Sb3O4I (P4/mmm) / MACE-MPA-0 (machine-learned potential) / lowest optical phonon frequency at Γ (imaginary shown as negative) -57.35 cm^-1
ZnIn2SnAs4 (I-42m), neutral vacancy on the Sn sublattice (VSn), at the Sn-rich extreme / r²SCAN+rVV10 (remark: ends as As on Sn's site beside a vacancy of As) / variation of the total magnetic moment 0.0 Bohr magnetons
NiGa2GeO6 (C2/c) / HSE06 / electronic contribution to the dielectric constant 3.74 / optical index n 1.93 / birefringence 0.044 / normal-incidence reflectivity from ε_∞ 0.101 / optical polarizability 11.8 Å³ per formula unit
Ag5ScF8 (C2) / r²SCAN + spin-orbit coupling (remark: The undoped crystal's own electrons and holes change the coefficient by 10 μV/K or more up to 10¹⁹ per cm³ at 900 K, and the second set's often at heavier doping and lower temperature too. Those values, of which some even have their sign reversed, hang on the gap, and on giving electrons and holes the same relaxation time. r2SCAN usually makes a gap too narrow. HSE06 gives these bands a gap of 2.71 eV; The holes are so heavy that they may hop rather than move in bands, which the calculation assumes) / intrinsic Seebeck coefficient at 900 K with DOS scattering -676 μV K⁻¹
SrVO2(SeO3)F (Pbca), vacancy on the Sr sublattice (v_{Sr}) / r²SCAN with HSE06 band edges / no-phonon line energy for electron trapping by the defect in charge state -1 2.70 eV / lattice relaxation energy for electron capture by the -1 charge state 0.94 eV / mean energy of the phonons coupled to electron capture by a center of charge -1 65 meV / lower bound to the Huang-Rhys S factor for electron capture at a centre in charge state -1 14.6 / configuration-coordinate crossing-point barrier for electron capture by the -1 charge state 0.82 eV / vertical emission energy for radiative electron capture by the -1 state 1.76 eV
GdSnGe (Cmcm) / r²SCAN / bare conduction-electron plasma energy E_p 4.90 eV / minimum Drude plasma frequency over polarization directions 2.59 eV / lowest plasmon frequency 14.46 eV / −Re(ε)/Im(ε) at a wavelength of 633 nm 0.06 / total solar absorptance of an opaque surface 42 % / light transmittance τ_v of a 10 nm layer 29 %
ordered FeGe0.75Si0.25(11-23) (R3) / r²SCAN / surface energy σ 1.27 J m⁻²
ordered RaZr0.75Ti0.25O3 (P4/mmm) / HSE06 / atomic volume 14.7 Å3/atom
Ce2HfSe5 (Pnma) / r²SCAN / Ce 5d electron count per atom (filled states) 1.8 / Ce 4f electron count per atom (filled states) 1.2 / DOS-weighted average of E − E_VBM over occupied Ce 4f states -0.32 eV / Hf 5d electron count per atom (filled states) 2.6 / Se 4p electron count per atom (filled states) 4.6 / DOS-weighted average of E − E_VBM over occupied Se 4p states -2.97 eV
Cs2SrV4O12 (P4/mmm), hole carriers / HSE06 + spin-orbit coupling / maximum PF/τ at 300 K 7.3 ×10¹⁰ W/(m K² s) / maximum PF/τ at 600 K 17 ×10¹⁰ W/(m K² s) / maximum PF/τ at 900 K 27 ×10¹⁰ W/(m K² s)
Cs3Fe2F9 (P63/mmc) / r²SCAN+U and HSE06 / total (electronic + ionic) dielectric constant 6.8
Ca2Cu2O5 (Pna21) / r²SCAN / energy above the hull (EAH) 14 meV per atom / crystal binding energy relative to isolated atoms 4.78 eV per atom / mass per unit volume 4.12 g/cm^3
ilmenite CdTiO3 (R-3), conduction electrons / r²SCAN + spin-orbit coupling / thermopower S with 1e+18 carriers/cm³ at 900 K -810 μV K⁻¹ / thermopower S with 1e+19 carriers/cm³ at 900 K -612 μV K⁻¹ / thermopower S with 1e+20 carriers/cm³ at 900 K -413 μV K⁻¹ / thermopower S with 1e+21 carriers/cm³ at 900 K -213 μV K⁻¹
C11H15N3O4S (P-1) / r²SCAN+rVV10 / electron effective mass m_n* (density of states) 6.8 mₑ / electron effective density of states (Nc) at 300 K 4.4e+20 cm⁻³ / energy separation between the two lowest conduction bands 0.06 eV / hole mass 6.3 mₑ / m*_DOS,h 6.0 mₑ / valence band effective density of states N_v at 300 K 3.7e+20 cm⁻³
K2Zr(NH2)6 (R-3c) / r²SCAN / gravimetric heat capacity at constant volume (298 K) 1.05 J/g·K
SrSc2Hf2Sb2S (I4/mmm) / r²SCAN / ΔH_f -1.14 eV per atom
chalcostibite CuSbS2, (001) biaxial strain, ε = -2.4% / HSE06 / lowest optical phonon frequency at Γ (imaginary shown as negative) 32.84 cm^-1
P-62m SrAs(10-10)/Ia-3 Mg3P2(110) junction / r²SCAN+rVV10 with HSE06 band edges / valence band offset (SrAs relative to Mg3P2) 1.04 eV / conduction band offset (SrAs relative to Mg3P2) -0.621 eV
C40H24F4N2O8Ru2 (P-1) / r²SCAN+rVV10 / shortest H–C distance 1.08 angstrom / shortest C–O distance 1.27 angstrom / shortest C–F distance 1.34 angstrom / shortest N–C distance 1.35 angstrom / nearest-neighbour spacing d(C–C) 1.37 angstrom / shortest Ru–O distance 2.04 angstrom
WAl (P4/nmm) / r²SCAN / mass per unit volume 11.41 g/cm^3 / E_hull (compound itself excluded from the hull) 27 meV per atom / crystal binding energy relative to isolated atoms 5.90 eV per atom / DOS at the Fermi level 0.40 per eV per atom
Be3MoN3 (Cmcm) / PBEsol / atomic volume 10.0 Å3/atom
MoAgZn2 (P4/mmm) / r²SCAN / ε_1 at 633 nm 0.14 / ε″(633 nm) 22
UHO (F-43m) / HSE06 / calculated bandgap energy 0.00 eV
AlB3N4 (P-4m2), +3.6% biaxial strain in (001), no Poisson relaxation / r²SCAN+D3(BJ) / calculated bandgap energy 3.80 eV